Computed values

Al0.375Ga0.625Sb/MgS0.1875Se0.3125Te0.5 on Al0.375Ga0.625Sb(110) | HSE06 with spin–orbit coupling | hole barrier from the first layer into the second 1.775 eV | computed first layer's gap 1.048 eV | computed second layer's gap 2.884 eV
ordered Ga<sub>0.5</sub>Al<sub>0.5</sub>BP<sub>2</sub> (Amm2) | SevenNet-l3i5 (machine-learned potential) | elastic Debye temperature 564.1 K
Sr<sub>2</sub>P<sub>4</sub>O<sub>12</sub>·6H<sub>2</sub>O (P-1) | HSE | computed band gap 7.4 eV
Al2ZnSnN4 (Pm), on the lattice of Sc2ZnSnN4 | r²SCAN | mean electron effective mass 0.14 m_e
Ag6 Cl2 S1 Se1 (P1) | r²SCAN | mean Bader basin volume (Ag) 20.0 Å³ | mean Bader basin volume (Se) 24.7 Å³ | mean Bader basin volume (S) 21.1 Å³ | mean Bader basin volume (Cl) 24.8 Å³
F4 Fr1 Sc1 (Cmcm) | r²SCAN | field gradient Vzz (Fr) -17.6 ×10²¹ V/m² | field gradient's asymmetry (Fr) 0.81 | field gradient Vzz (Sc) -4.83 ×10²¹ V/m² | field gradient's asymmetry (Sc) 0.07 | quadrupole coupling size (Sc) 25.7 MHz | highest NQR line (Sc) 5.50 MHz
ordered CuAlSe<sub>0.5</sub>S<sub>1.5</sub> (C2), at T = 300 K | r²SCAN | lattice thermal conductivity 6.0 W/(m K) | isotopically pure lattice thermal conductivity 6.1 W/(m K) | lattice thermal conductivity in 100 nm grains 2.4 W/(m K) | lattice thermal diffusivity 3.2 mm²/s | isochoric heat capacity 1.91 MJ/(m³ K) | heat capacity weighted anharmonic linewidth percent of frequency 2.5
Ba2 La4 O7 S1 (R3m) | r²SCAN (remark: without LO-TO splitting) | highest zone-center phonon frequency 464 cm-1
Ba4RhS (C2/m) | r2SCAN+rVV10 | cohesive energy 3.85 eV/atom | density 4.23 g/cm³
Ce4Rh4Si3 (C2/c) | r²SCAN | mean Bader basin volume (Ce) 20.1 Å³ | mean Bader basin volume (Rh) 21.1 Å³ | mean Bader basin volume (Si) 17.7 Å³
Li1 Rh1 Sb1 Y1 (F-43m) | PBEsol on HSE06 bands with spin–orbit coupling | electron mobility at 300 K (mean over directions) 143.8 cm²/(V s) | hole mobility at 300 K (mean over directions) 202.0 cm²/(V s)
Ir1 Mo3 Pt1 Ru1 (Amm2), at 16 GPa | GGA-PBEsol | volume 14 Å³/atom
I1 Ni1 O6 Rb1 (P312), at 3 GPa | HSE06+BSE | energy of the lowest bright exciton 2.753 eV | onset of strong absorption (10 per μm) 2.603 eV
Br1 Hg2 Rb1 S2 (P2<sub>1</sub>/m) | r2SCAN+rVV10 | mean Bader charge (Rb) 0.83 e | mean Bader charge (Hg) 0.55 e | mean Bader charge (S) -0.58 e | mean Bader charge (Br) -0.78 e
Sn3(PO4)F3 (R3) | r2SCAN shifted to the HSE06 gap | onset of direct absorption at 1 per μm 4.92 eV | computed onset above band gap 0.04 eV | onset of direct absorption at 10 per μm 5.03 eV | direct absorption at 589 nm 0.00 per μm | efficiency of an ideal solar cell 0.5 μm thick by direct absorption 0.0 %
rhombohedral YOF(0001) on a SiO<sub>2</sub>(101) [P4<sub>1</sub>2<sub>1</sub>2] substrate | r2SCAN+rVV10 with HSE06 band edges | valence offset (film less substrate) 1.08 eV | conduction offset (film less substrate) 0.19 eV
Au1 Ge3 La2 Zn4 (P-4m2) | r²SCAN | reflectance (450 nm) 54 % | reflectance (550 nm) 54 % | reflectance (633 nm) 55 % | reflectance (650 nm) 56 %
F6 Pd1 Tl1 (P-1) | HSE06 with independent particles | electronic permittivity by independent particles on HSE06's bands 3.06 | absorption coefficient at 193 nm on HSE06's bands 56.16 per μm
Ag1 Mn1 O6 Pu1 (P-31c) | r²SCAN | energy above hull 96 meV/atom | cohesive energy 4.74 eV/atom | density 7.28 g/cm³ | formation energy with spin-orbit coupling -1.876 eV/atom
Cu2 Rh1 Sc6 (Immm) | r²SCAN | electrons per atom (filled shells, Sc 3d) 1.9 | band centre from the Fermi level (filled shells, Sc 3d) -1.39 eV | electrons per atom (filled shells, Rh 4d) 8.4 | band centre from the Fermi level (filled shells, Rh 4d) -2.73 eV | electrons per atom (filled shells, Cu 3d) 9.7 | band centre from the Fermi level (filled shells, Cu 3d) -3.57 eV
C15H16N2O4S (P-1) | r2SCAN+rVV10 | volume 10 Å³/atom
SnO<sub>2</sub> (tin dioxide), neutral O-site vacancy, rutile, net charge 0 | HSE (remark: this method missed its lab check) | formation energy (against half a free O2 molecule) 4.37 eV
Al1 Au3 Ba1 (Immm) | r²SCAN | computed band gap with spin-orbit coupling 0.00 eV
C1 Ga1 O1 Sc1 (R-3m) | GGA-PBEsol | volume 12 Å³/atom